Calculated properties

InGeAsS in P3m1 (T/K = 300) was studied in r2SCAN+rVV10, where its frequency at which the normalised accumulated lattice thermal conductivity for 100 nm crystallites reaches 50% equals 68 cm-1 and its frequency at which the normalised accumulated lattice thermal conductivity for 100 nm crystallites reaches 90% equals 112 cm-1.
CsTbS2 in R-3m (at 600 K) was studied in r2SCAN+rVV10, where its frequency at which the normalised accumulated lattice thermal conductivity for 100 nm crystallites reaches 50% equals 56 cm-1 and its frequency at which the normalised accumulated lattice thermal conductivity for 100 nm crystallites reaches 90% equals 114 cm-1.
Within r2SCAN meta-GGA, MnGaCr4S8 in F-43m (T/K = 600) is found to have a frequency at which the normalised accumulated lattice thermal conductivity for 100 nm crystallites reaches 50% of 71 cm-1 and a frequency at which the normalised accumulated lattice thermal conductivity for 100 nm crystallites reaches 90% of 183 cm-1.
Within r2SCAN+U, Ca2CrSbO6 in P2_1/c (T/K = 600) is found to have a frequency at which the normalised accumulated lattice thermal conductivity for 100 nm crystallites reaches 50% of 92 cm-1 and a frequency at which the normalised accumulated lattice thermal conductivity for 100 nm crystallites reaches 90% of 293 cm-1.
ordered Ba0.5Ca0.5O in Pnma (T/K = 600) was studied in r2SCAN meta-GGA, where its frequency at which the normalised accumulated lattice thermal conductivity for 100 nm crystallites reaches 50% equals 68 cm-1 and its frequency at which the normalised accumulated lattice thermal conductivity for 100 nm crystallites reaches 90% equals 324 cm-1.
Within r2SCAN+rVV10, GeO in Pca21 (at 600 K) is found to have a frequency at which the normalised accumulated lattice thermal conductivity for 100 nm crystallites reaches 50% of 58 cm-1 and a frequency at which the normalised accumulated lattice thermal conductivity for 100 nm crystallites reaches 90% of 139 cm-1.
ordered InSe0.75S0.25 in P6_3mc (T/K = 600) was studied in r2SCAN+rVV10, where its frequency at which the normalised accumulated lattice thermal conductivity for 100 nm crystallites reaches 50% equals 49 cm-1 and its frequency at which the normalised accumulated lattice thermal conductivity for 100 nm crystallites reaches 90% equals 83 cm-1.
half-Heusler GdNiBi (T/K = 600) was studied in r2SCAN meta-GGA, where its frequency at which the normalised accumulated lattice thermal conductivity for 100 nm crystallites reaches 50% equals 72 cm-1 and its frequency at which the normalised accumulated lattice thermal conductivity for 100 nm crystallites reaches 90% equals 116 cm-1.
Within r2SCAN meta-GGA, Cu2PdO4 in P-1 (T/K = 300) is found to have a frequency at which the normalised accumulated lattice thermal conductivity for 100 nm crystallites reaches 50% of 104 cm-1 and a frequency at which the normalised accumulated lattice thermal conductivity for 100 nm crystallites reaches 90% of 225 cm-1.
Within r2SCAN+rVV10, CsErZnSe3 in Cmcm (T/K = 600) is found to have a frequency at which the normalised accumulated lattice thermal conductivity for 100 nm crystallites reaches 50% of 44 cm-1 and a frequency at which the normalised accumulated lattice thermal conductivity for 100 nm crystallites reaches 90% of 132 cm-1.
K3Ca2UO6 in C2/m (T/K = 600) was studied in r2SCAN+U, where its frequency at which the normalised accumulated lattice thermal conductivity for 100 nm crystallites reaches 50% equals 71 cm-1 and its frequency at which the normalised accumulated lattice thermal conductivity for 100 nm crystallites reaches 90% equals 408 cm-1.